Simulation summary

With r²SCAN+U, we obtain for VClF2 (P42/mnm) a cell volume (16 atoms) of 240.2 Å³.
Calculations on C$_{22}$H$_{28}$Cd$_3$N$_2$O$_{14}$P$_2$ (P-1) with r²SCAN+rVV10 yield a cell volume (Z = 1) of 630.5 Å³.
Calculations on AlO$_3$PSr$_3$ (P6$_3$/mmc) with SevenNet-0 (machine-learned potential) yield a cell volume (Z = 2) of 352.2 Å³ and a volume per atom of 22.01 Å³.
With r²SCAN+rVV10, we obtain for Bi2Mg8Te5 (P3m1) a cell volume (Z = 1) of 493.4 Å³.
With DFT-r2SCAN, we obtain for Sc2Mn2C3 (C2/m) a cell volume (Z = 2) of 164.6 Å³.
With r²SCAN+rVV10, we obtain for Ba$_5$O$_2$S$_3$ (I4/mmm) a cell volume of 623.8 Å³ and a number of formula units Z of 2.
Calculations on Cs$_2$I$_6$InNa (P4/mmm) with DFT-PBEsol yield a cell volume (10 atoms) of 434.8 Å³.
Calculations on CaO$_6$PuSr$_2$ (P2$_1$/c) with r²SCAN+U yield a cell volume of 300.4 Å³ and a number of formula units Z of 2.
Calculations on MnNi3Ga (C2/c) with DFT-r2SCAN (remark: doubtful) yield a cell volume of 232.3 Å³ and a number of formula units Z of 4.
Calculations on AlMo (Cmcm) with optB88-vdW yield a cell volume of 122.4 Å³ and a number of formula units Z of 4.
Calculations on Bi$_5$RbTe$_8$ (C2/m) with r²SCAN+rVV10 yield a cell volume of 1057 Å³ and a number of formula units Z of 2.
With r²SCAN+D3(BJ)-ATM, we obtain for CdGeO$_3$ perovskite a cell volume of 204.1 Å³ and a number of formula units Z of 4.